Calculated properties

According to r2SCAN + SOC, arsenic triiodide (P-31m, no. 162) has a hole-band spin splitting of 0.00 meV, a k-linear spin-splitting coefficient of the valence band of 0.00 eV Å, a conduction-band spin splitting of 0.00 meV and a coefficient α of the linear-in-k spin splitting in the conduction band of 0.00 eV Å.

According to LDA, W₅Mo₄ (I4/mmm, no. 139) (P = 10 GPa) has a density of states within about 0.2 eV of the Fermi energy of 0.521 states/eV per atom.

At the r2SCAN level, a (100)-oriented surface of L21 Ni₂ZnGe (top layer 2 Ni, then ZnGe) shows a work function Φ of 4.70 eV.

At the r2SCAN level, NaTlCa₂O₄ (Imma, no. 74) shows an effective mass of holes in the c direction of 0.95 mₑ, a hole effective mass along [100] of 1.6 mₑ and an effective hole mass parallel to b of 2.1 mₑ.

According to MS-B86bl, β-tellurium trioxide ((11-20) biaxial strain, ε = -4.5%) has an energy difference ΔE with respect to the unstrained lattice of 50.96 meV/atom and a mean in-plane stress σ∥ (positive = tensile) of -15.66 GPa.

According to r2SCAN+rVV10, La6GeSb2S3 (C2/m) has a volume per atom of 29.4 Å³ per atom.

At the r2SCAN+rVV10 level, Na4Ag3Br8 (C2/m) shows a calculated band gap Eg of 0.00 eV.

At the r2SCAN+rVV10 level, Ru₂ZrGe (Fm-3m, no. 225) (temperature: 300, grain: 20) shows a c-axis lattice thermal conductivity at 300 K from the Boltzmann transport equation with r2SCAN of 20.05 W m-1 K-1.